- rhombohedral InGaO2 (R-3m, #166), at T = 300 K: r2SCAN meta-GGA frequency below which heat is carried in 100 nm grains (50%) 114 cm-1, frequency below which heat is carried in 100 nm grains (90%) 281 cm-1
- orthorhombic Cs2Pd3Te4 (Fmmm, #69), at T = 300 K: r2SCAN+rVV10 frequency below which heat is carried in 100 nm grains (50%) 30 cm-1, frequency below which heat is carried in 100 nm grains (90%) 68 cm-1
- orthorhombic SrLa2O4 (Pnma, #62), at T = 300 K: r2SCAN meta-GGA frequency below which heat is carried in 100 nm grains (50%) 71 cm-1, frequency below which heat is carried in 100 nm grains (90%) 258 cm-1
- clinopyroxene NaScGe2O6, at T = 600 K: r2SCAN meta-GGA frequency below which heat is carried in 100 nm grains (50%) 73 cm-1, frequency below which heat is carried in 100 nm grains (90%) 400 cm-1
- Ga2P3O9F3 (P63/m), at 300 K: r2SCAN meta-GGA frequency below which heat is carried in 100 nm grains (50%) 51 cm-1, frequency below which heat is carried in 100 nm grains (90%) 256 cm-1
- monoclinic Cu2In2TeS3 (C2, #5), at T = 300 K: r2SCAN meta-GGA frequency below which heat is carried in 100 nm grains (50%) 42 cm-1, frequency below which heat is carried in 100 nm grains (90%) 91 cm-1
- trigonal MgBe2As2 (P-3m1, #164), at T = 300 K: r2SCAN meta-GGA frequency below which heat is carried in 100 nm grains (50%) 114 cm-1, frequency below which heat is carried in 100 nm grains (90%) 192 cm-1
- hexagonal Ba3Ir(CN)3 (P6_3/m, #176), at T = 300 K: r2SCAN meta-GGA frequency below which heat is carried in 100 nm grains (90%) 97 cm-1